DFT results

Crystal & Space group & Theory & Remark & Result \\
\hline
Ni$_2$Co$_3$Ir & P3m1 & DFT-LDA & another spin order may be lower & total magnetic moment 6.04 μB per formula unit \\
AgFeSb$_6$ & C2/m & r2SCAN+rVV10 & - & net magnetic moment per formula unit 0.69 μB \\
Mg3Fe4Pd6ZnAl6 & Pmmm & r2SCAN meta-GGA & - & magnetic moment 0.00 μB per formula unit \\
AlCdSbTe & Pmm2 & r2SCAN meta-GGA & - & total magnetic moment 0.00 μB/formula unit \\
LiNa$_2$As & P6$_3$/mmc & DFT (PBE) & - & total magnetic moment per formula unit 0.00 μB \\
Rb2AgAsCl6 & Fm-3m & HSE06 hybrid DFT & - & total spin moment 0.00 μB per formula unit \\
Sc$_3$Ca$_2$N$_4$ & R$\bar{3}$m & DFT (PBEsol) & - & total spin moment 0.00 μB/formula unit \\
Ni$_2$CoTa & Amm2 & r2SCAN meta-GGA & - & total spin moment 0.00 μB/formula unit \\